First-principles data

crystal, space group, method, result
O8Pb3Sr2, "C2/m, no. 12", HSE06 hybrid DFT, volume of the conventional unit cell 424.0 Å³; number of formula units Z 2
CaF2-type NiSi2, -, DFT-LDA, volume of the conventional unit cell 153.5 Å³; number of atoms in the cell 12; volume per atom 12.79 Å³
2H-Si, -, WC, volume of the conventional unit cell 80.32 Å³; number of atoms in the cell 4
HfN4Ti4, "I4/m, no. 87", DFT (PBEsol), volume of the conventional unit cell 193.5 Å³; number of atoms in the cell 18
Ca2I6Pb, "P-3m1, no. 164", r²SCAN+rVV10, volume of the conventional unit cell 368.4 Å³; number of formula units Z 1
CdMgTe4Zn2, "P-4m2, no. 115", PET-OMat-S (machine-learned potential), volume of the conventional unit cell (8 atoms) 259.4 Å³
CrO4RbTi, "P2_1/m, no. 11", r2SCAN meta-GGA, volume of the conventional unit cell 201.0 Å³; number of formula units Z 2
Ge3Se3SnTe, "Pm, no. 6", rev-vdW-DF2, volume of the conventional unit cell 205.3 Å³; number of formula units Z 1
GeSi3, "P-3m1, no. 164", GFN1-xTB (tight binding), volume of the conventional unit cell 180.5 Å³; number of formula units Z 2
Er3Se8Tl3Zr, "R-3m, no. 166", r²SCAN+rVV10, volume of the conventional unit cell (hexagonal axes) 1302 Å³; number of formula units Z 3
BaCd2Cs2O4, "C2/m, no. 12", MACE-MPA-0+D3(BJ) (machine-learned potential), volume of the conventional unit cell (Z = 2) 415.8 Å³; volume per atom 23.10 Å³
NaCoCrF6, Pc, DFT (PBE), volume of the conventional unit cell (18 atoms) 231.3 Å³